Calculated properties

PBEsol run on Nb2AlSiAs2 (space group P-4m2) finished: mass density = 6.60 g/cm³, energy relative to competing phases = 73 meV/atom, total density of states (TDOS) at EF = 0.36 per eV per atom
r2SCAN+rVV10 run on amorphous Hf0.51Sc0.49O1.755 (remark: a learned potential made the glass) finished: ρ = 7.020 g/cm³, modulus of elasticity in tension = 146.575 GPa, ⟨CN_cation⟩ = 6.159, average nearest-neighbor bond length = 2.110 Å, E_form = -3.775 eV per atom
r2SCAN run on Cu2BiSbS2H4 (space group Amm2) finished: mass density = 5.306 g/cm³, nearest-neighbor distance averaged over all atoms = 2.060 Å, lattice constant a = 6.496 Å, b lattice parameter = 3.868 Å, unit-cell parameter c = 13.10 Å, average H-site bond length (first coordination sphere) = 2.312 Å
r2SCAN run on VAl (space group R-3m) finished: mass density = 4.498 g/cm³, nearest-neighbor distance averaged over all atoms = 2.726 Å, lattice constant a = 2.733 Å, unit-cell parameter c = 13.34 Å, minimum distance from V to any other atom = 2.726 Å
r2SCAN run on MnSiN2 (space group I-42d) finished: mass density = 4.36 g/cm³, energy relative to competing phases = -55 meV/atom, E_coh = 5.42 eV per atom; vs experimental value: MnSiN2 (β-NaFeO2 type, Pna21): density 4.22 g/cm³ (directly measured, not X-ray)
r2SCAN run on perovskite potassium tantalate finished: mass density = 7.00 g/cm³, energy relative to competing phases = -86 meV/atom, E_coh = 6.39 eV per atom; vs experimental value: density 7.012 g/cm³ (cubic perovskite)
r2SCAN run on TbIrGa (space group Pnma) finished: mass density = 12.28 g/cm³, energy relative to competing phases = -26 meV/atom, total density of states (TDOS) at EF = 0.54 per eV per atom
r2SCAN+rVV10 run on YThPaAs4 (space group I212121) finished: mass density = 8.66 g/cm³, energy relative to competing phases = 39 meV/atom, E_coh = 5.66 eV per atom
r2SCAN run on TaNb2Mo8 (space group C2/m) finished: mass density = 10.57 g/cm³, nearest-neighbor distance averaged over all atoms = 2.735 Å, lattice constant a = 16.27 Å, b lattice parameter = 3.186 Å, unit-cell parameter c = 7.126 Å, β (conventional cell) = 105.2 degrees
r2SCAN run on Na4WO5 (space group P-1) finished: mass density = 4.99 g/cm³
rev-vdW-DF2 run on TeO2 (space group P212121) finished: mass density = 5.83 g/cm³, energy relative to competing phases = 10 meV/atom; vs experimental value: TeO2 (P41212): density 5.75 g/cm³
r2SCAN run on Zr3Rh2Ir (space group Cmmm) finished: mass density = 10.5 g/cm³